First-principles data

We ran r2SCAN+rVV10 on Ge on the Sb site in Y8Sb3Te4S (space group R-3m) (1 out of 6) and found that its substitution energy is 0.04 eV.

When In on the Au site in Sc2AuAl3 (space group R-3m) (1 out of 8) is calculated with DFT-PBEsol, the substitution energy is 1.40 eV.

When P substituting for As (next to 2 Al and 2 B) in AlBAs2 (space group P-4m2) (1 in 16) is calculated with DFT-PBEsol, the substitution energy is -0.41 eV.

We ran DFT-HSE06 on Te on the B site in In2Ga2BAs5 (space group I-4m2) (1 out of 5) (remark: doubtful: the cell isn't fully relaxed) and found that its substitution energy is -1.42 eV.

When Bi on the Fe site in LiLa2FeO6 (space group R-3) (1 out of 4) is calculated with DFT-HSE06 (remark: not the ground state), the substitution energy is 2.21 eV.

We ran DFT-PBEsol on Ga on the Al site (next to 6 Al, 1 Pt and 7 Rh) in Rh5PtAl6 (space group C2/m) (1 out of 18) and found that its substitution energy is 0.76 eV.

When Pd on the Ni site in Co2NiAg (space group P4/mmm) (1 out of 8) is calculated with MACE-MPA-0 (machine-learned potential), the substitution energy is -0.14 eV.

When Nb on the Zr site (site 1 of 2) in ZrNiSi (space group Imm2) (1 out of 8) is calculated with DFT-HSE06 (remark: doubtful: it includes the strain energy of another functional's geometry), the substitution energy is 0.64 eV.

We ran DFT-r2SCAN on Cu on the Mn site in Ti2MnFePt2Ga2 (space group P-4m2) (1 out of 4) (remark: doubtful: the cells may be in different spin or electronic states, so their differences needn't come from the stated change) and found that its substitution energy is -0.26 eV.

When Li on the Mg site (next to 12 Mg) in Mg14CuBi (space group P-6m2) (1 out of 28) is calculated with DFT-PBEsol, the substitution energy is -0.20 eV.

When Sb on the As site (9-fold site) in ScRh6As4 (space group P-6m2) (1 out of 12) is calculated with DFT-r2SCAN, the substitution energy is 0.45 eV.

When Mg substituting for Fe in Heusler FeCo2Ge (space group Fm-3m) (1 in 8) is calculated with r2SCAN+rVV10, the substitution energy is 0.25 eV.

We ran DFT-HSE06 on K on the Sr site in SrMg4Ge3 (space group P4/mmm) (1 out of 4) (remark: doubtful: it includes the strain energy of another functional's geometry) and found that its substitution energy is 1.31 eV.

When Mg substituting for Ti in Ti3Sn (space group Pm-3m) (1 in 24) is calculated with DFT-PBEsol, the substitution energy is 0.38 eV.

When As on the S site (site 6 of 7) in TiMo3S7Se (space group Pm) (1 out of 28) is calculated with rVV10, the substitution energy is 2.14 eV.

When Cd on the Al site in Sc2Co3Al (space group R-3m) (1 out of 4) is calculated with DFT-HSE06 (remark: doubtful: it includes the strain energy of another functional's geometry), the substitution energy is -7.92 eV.

We ran PBEsol+D3(BJ) on Sn substituting for Zn in ZnGeO3 (space group Pnma) (1 in 8) (remark: doubtful: it includes the strain energy of another functional's geometry) and found that its substitution energy is 2.40 eV.

When Cd on the Ag site in W4Ag (space group I4/m) (1 out of 5) is calculated with DFT-PBEsol, the substitution energy is -0.20 eV.

We ran r2SCAN+rVV10 on Ge on the Ni site in Ti2Ni (space group Fd-3m) (1 out of 8) and found that its substitution energy is -0.64 eV.

We ran vdW-DF-cx on Ge on the Si site in ordered BeSiP1.5As0.5 (space group C2) (1 out of 16) (remark: doubtful: it includes the strain energy of another functional's geometry) and found that its substitution energy is 0.40 eV.

When Pt on the Pd site in PdCo3SiGe3 (space group Cm) (1 out of 4) is calculated with r2SCAN+rVV10, the substitution energy is -0.14 eV.

We ran MACE-MPA-0 (machine-learned potential) on vanadium on the Pd site (site 2 of 2) in D022 NbPd3 (1 out of 27) and found that its substitution energy is 1.01 eV.

When Ga on the Zn site (site 2 of 4) in Hf3VZn8 (space group Cm) (1 out of 24) is calculated with DFT-HSE06, the substitution energy is -0.39 eV.

We ran r2SCAN+SOC on Hf on the Sc site in ScTaCr4 (space group F-43m) (1 out of 4) and found that its substitution energy is -0.74 eV.

We ran DFT-PBEsol on Ir on the Mg site in dimagnesium silicate (space group Fd-3m) (1 out of 8) and found that its substitution energy is 7.40 eV.

We ran DFT-HSE06 on N on the C site in lanthanum platinum borocarbide (space group I4/mmm) (1 out of 5) and found that its substitution energy is -1.81 eV.

When Ag on the Y site in β-YPS (space group C2/m) (1 out of 6) is calculated with DFT-r2SCAN, the substitution energy is 11.46 eV.

We ran SCAN+rVV10 on Pb on the As site (5-fold site) in Ca2Ni3As4 (space group P4mm) (1 out of 16) (remark: doubtful: it includes the strain energy of another functional's geometry) and found that its substitution energy is 1.31 eV.

When Ru on the Mo site in La2MoO6 (space group I4_1/acd) (1 out of 4) is calculated with WC (remark: doubtful: it includes the strain energy of another functional's geometry), the substitution energy is 5.58 eV.

When Zn on the Al site in L12 titanium trialuminide (space group Pm-3m) (1 out of 24) is calculated with DFT (LDA) (remark: doubtful: it includes the strain energy of another functional's geometry), the substitution energy is -0.12 eV.

We ran SevenNet-0 (machine-learned potential) on Y on the Sr site (9-fold site) in Sr5Ag2Zn (space group Fmmm) (1 out of 20) and found that its substitution energy is 0.39 eV.

We ran rMS-RPBEl on Mo on the vanadium site in ZrNbV4 (space group F-43m) (1 out of 16) (remark: doubtful: it includes the strain energy of another functional's geometry) and found that its substitution energy is -0.45 eV.